First-principles data

Compound & Symmetry & System & Functional & Remark & Result \\
\hline
tetragonal Ag4As3SbSr2 & P-4m2, tetragonal & - & r²SCAN & - & lattice constant a 4.464 Å; lattice constant c 11.64 Å \\
tetragonal Cu2MgSnTe4(103) surface & I-4, tetragonal & top layer Cu, then Te and Mg, from the bulk band edges & HSE06 & - & surface ionization energy 5.51 eV \\
TlPbGaF6 & P312 & - & r²SCAN & - & mean electron effective mass 2.00 m_e \\
triclinic K5Mo4Na3O16 & P1, triclinic & hydrogen at an interstitial site (H_i), growth conditions most conducive to defect formation & r²SCAN with HSE06 band edges & - & formation energy with Fermi level at valence band top (charge +1) -2.32 eV; formation energy with Fermi level at valence band top (charge 0) 2.15 eV; formation energy with Fermi level at valence band top (charge -1) 6.40 eV \\
rhombohedral Cs2FSbSn & R3m, rhombohedral & - & r²SCAN+rVV10 & - & net magnetic moment 0.00 μB/atom \\
monoclinic B4BaBi2O10 & P2_1/c, monoclinic & bismuth antisite on the barium site (Bi_Ba) & r²SCAN with HSE06 band edges & further charges may be stable & unpaired electrons (charge +1) 0.00; unpaired electrons (charge 0) 1 \\
rhombohedral O6Ta3Ti & R-3, rhombohedral & absolute temperature 600 K & r²SCAN+U & - & lattice thermal conductivity 5.0 W/(m K); isotopically pure lattice thermal conductivity 5.0 W/(m K); lattice thermal conductivity in 100 nm grains 3.1 W/(m K); lattice thermal diffusivity 1.7 mm²/s; isochoric heat capacity 2.96 MJ/(m³ K); heat capacity weighted anharmonic linewidth percent of frequency 2.5 \\
monoclinic C10H19Br2N3 & P2_1, monoclinic & - & HSE06 & - & calculated band gap 4.16 eV \\
TlAcSeS & R3m & - & r²SCAN+rVV10 & - & nearest neighbours (Ac–S) 2.97 Å; nearest neighbours (Ac–Se) 3.13 Å; nearest neighbours (Tl–Se) 3.29 Å \\
cubic Gd2HgS4 & Fd-3m, cubic & - & r²SCAN & - & free path beyond which half of the heat is carried at 300 K by the Boltzmann equation in r2SCAN 14.5 nm; share of the heat-carrying phonons' scattering that is by four-phonon collisions at 300 K by the Boltzmann equation in r2SCAN 16.0 % \\
Cu2FeIrO4 & P-3m1 & - & r²SCAN+U & - & mean Bader charge (Cu) 0.60 e; mean Bader charge (Fe) 1.91 e; mean Bader charge (Ir) 1.43 e; mean Bader charge (O) -1.14 e \\
HfCu & P4/nmm & (001) surface & PBEsol & - & surface energy 1.85 J/m2 \\